{"formula": "Ba₃O₉Sn₂Ti", "sg": "P3̄m1", "xc": "DFT-r2SCAN", "electron effective mass [electron masses]": 0.49}
{"formula": "Au₂Pd₄Sr", "sg": "I4/mmm", "xc": "DFT-r2SCAN", "colour CIELAB (L*)": 77, "colour CIELAB (a*)": 2, "colour CIELAB (b*)": 7, "colour CIELAB (C*)": 7}
{"formula": "BaPt₅Si₁₂", "sg": "C2/m", "xc": "DFT-r2SCAN", "states at Fermi level with spin-orbit coupling [per eV per atom]": 0.16}
{"formula": "dithorium oxide phosphate", "sg": "Cmce", "case": "at 300 K", "xc": "DFT-r2SCAN", "isochoric heat capacity [MJ/(m³ K)]": 1.74}
{"formula": "YBi2WO8", "sg": "Cmmm", "xc": "DFT-r2SCAN", "electrons per atom (filled shells, W 5d)": 3.0, "band centre from the Fermi level (filled shells, W 5d) [eV]": -5.15, "electrons per atom (filled shells, O 2p)": 4.9, "band centre from the Fermi level (filled shells, O 2p) [eV]": -3.29}
{"formula": "Ga₅Ni₂Y", "sg": "Immm", "case": "(1 0 0) slab, no spin", "xc": "DFT-PBEsol", "work function [eV]": 4.41}
{"formula": "CuInZr", "sg": "P6₃mc", "xc": "r2SCAN+SOC", "theoretical band gap [eV]": 0.00}
{"formula": "ordered AlP₀.₂₅As₀.₅Sb₀.₂₅", "sg": "P4̄2m", "xc": "DFT-PBEsol", "hole mass (harmonic mean over directions) [m_e]": 0.239, "shear modulus (Hill average) [GPa]": 37.33, "Young's modulus (Hill average) [GPa]": 95.02, "elastic constant C11 [GPa]": 103.6, "elastic constant C12 [GPa]": 52.48}
{"formula": "CuHf₃", "sg": "P4/mmm", "xc": "DFT-r2SCAN", "lowest optical phonon at the zone centre (negative if imaginary) [cm⁻¹]": 79.65, "resistivity from phonons at 300 K (in the basal plane) [μΩ cm]": 43.11, "resistivity from phonons at 300 K (along c) [μΩ cm]": 84.45, "electron-phonon coupling constant λ": 0.347, "electrons' mean free path at 300 K [nm]": 4.229}
{"formula": "WTeS/PtS₂ bilayer", "xc": "HSE06 with r2SCAN's spin-orbit shift", "theoretical lower sheet's gap [eV]": 2.621, "theoretical upper sheet's gap [eV]": 1.649}
{"formula": "ordered K₁.₅Li₀.₅Se", "sg": "Ibam", "xc": "r2SCAN+rVV10 shifted to the HSE06 gap", "refractive index at long wavelengths": 1.91, "electronic permittivity": 3.65, "refractive index at 589 nm": 2.01, "birefringence at long wavelengths": 0.035, "birefringence at 589 nm": 0.050, "Abbe number": 11}
{"formula": "IrLaSb", "sg": "I4₁md", "xc": "r2SCAN+rVV10", "absorption of a small sphere in water (400 to 700 nm) [μm²/μm³]": 17, "absorption of a small sphere in water (700 to 1350 nm) [μm²/μm³]": 5.1}
{"formula": "hafnium(IV) sulfide", "sg": "Fd3̄m", "case": "Al_Hf center", "xc": "DD-RSH-CAM", "transition level above valence band (+1/-1) [eV]": 0.63, "transition level below conduction band (+1/-1) [eV]": 1.04}
{"formula": "Al₄CuNiRh₂", "sg": "Amm2", "xc": "AM05", "remark": "doubtful: it includes the strain energy of another functional's geometry", "formation energy [eV per atom]": -0.75}
{"formula": "MnNi₈V₃", "sg": "Fmmm", "xc": "DFT-r2SCAN", "density [g/cm³]": 8.41, "energy above competing phases [meV/atom]": 45, "cohesive energy [eV/atom]": 4.73, "states at Fermi level [per eV per atom]": 0.73}
{"formula": "CoLa₆Mg₂N", "sg": "I4/m", "xc": "DFT-r2SCAN", "states at the Fermi level per eV per atom of its element (La 5d)": 1.29, "states at the Fermi level per eV per atom of its element (La 4f)": 0.098, "states at the Fermi level per eV per atom of its element (Co 3d)": 0.47, "states at the Fermi level per eV per atom of its element (N 2p)": 0.11}
{"formula": "AlLi₂Pd", "sg": "F4̄3m", "xc": "DFT-r2SCAN", "magnetic moment [μB per atom]": 0.00}
{"formula": "Cl₆CoPdRb₂", "sg": "R3̄m", "xc": "r2SCAN+U shifted to the HSE06 gap", "refractive index at long wavelengths": 2.00, "electronic permittivity": 3.98, "refractive index at 589 nm": 2.13, "onset of direct absorption at 1 per μm [eV]": 2.86, "theoretical onset above band gap [eV]": 1.19, "onset of direct absorption at 10 per μm [eV]": 3.22}
{"formula": "HgO₈PuV₂", "sg": "C2/m", "xc": "r2SCAN+U", "mean Bader basin volume (Hg) [Å³]": 22.4, "mean Bader basin volume (Pu) [Å³]": 16.3, "mean Bader basin volume (V) [Å³]": 7.7, "mean Bader basin volume (O) [Å³]": 17.2}
{"formula": "Sc₁₄YZr", "sg": "P4/mmm", "xc": "DFT-r2SCAN", "nearest neighbours (Sc–Zr) [Å]": 3.21, "nearest neighbours (Sc–Sc) [Å]": 3.22, "nearest neighbours (Y–Sc) [Å]": 3.29}
{"formula": "yttrium molybdate", "sg": "C2/c", "xc": "DFT-r2SCAN", "shear modulus [GPa]": 34, "Young's modulus [GPa]": 90}
{"formula": "C₁₃H₁₉NO₃", "sg": "P2₁", "xc": "r2SCAN+rVV10", "energy above hull [meV/atom]": 171, "cohesive energy [eV/atom]": 4.61, "density [g/cm³]": 1.38}
{"formula": "CoNi₂", "sg": "Immm", "xc": "DFT-r2SCAN", "reflectance (450 nm) [%]": 67, "reflectance (550 nm) [%]": 64, "reflectance (633 nm) [%]": 66, "reflectance (650 nm) [%]": 66}
{"formula": "Ag2GaBSe4", "sg": "I-4", "xc": "DFT-r2SCAN", "remark": "signs depend on the cell's orientation", "electrons' part of the Pockels coefficient (r41) [pm/V]": -2.18, "electrons' part of the Pockels coefficient (r63) [pm/V]": -2.08, "electrons' part of the Pockels coefficient (r51) [pm/V]": 2.17, "electrons' part of the Pockels coefficient (r13) [pm/V]": 2.07}